{"formula": "MgCoBr4", "sg": "C2/m, #12", "xc": "r2SCAN+U+rVV10", "electron mass (along b) [m_e]": 16}
{"formula": "Sr6RhIr", "sg": "C2/m, #12", "xc": "r2SCAN+rVV10", "reflectance (450 nm) [%]": 41, "reflectance (550 nm) [%]": 50, "reflectance (633 nm) [%]": 51, "reflectance (650 nm) [%]": 51}
{"formula": "C1b MnPtSb", "case": "(331) surface", "xc": "DFT (r2SCAN)", "surface energy [J/m2]": 1.1}
{"formula": "Cu2MoSe4", "sg": "P-42m, #111", "case": "As substitutional on Se", "xc": "r2SCAN+rVV10 with HSE06 band edges", "zero phonon line (hole capture at charge -1) [eV]": 0.88, "relaxation energy (hole capture at charge -1) [eV]": 0.08, "emission peak if radiative (hole capture at charge -1) [eV]": 0.80, "emission width at 300 K (hole capture at charge -1) [eV]": 0.16}